First-principles data

Task: estimate the an optimally tuned hybrid (PBE-based) result for rubidium metaphosphate [P2_1/c].
Answer: tuned amount of Fock exchange in the short range 37.3 % and position variance ⟨r²⟩ − ⟨r⟩² of the tuning Wannier function 1.22 Å²

Q: What does DFT-HSE06 give for Sn on In's site in Cu2InGaO4 [P-3m1]?
A: The (0/+) CTL above the VBM is 1.79 eV and the (0/+) CTL below the CBM is 0.07 eV.